Simulation summary

We ran HSE06 on NaErPoTe (No. 166) (remark: not the ground state) and found that its net moment per formula unit is 3.0 μB.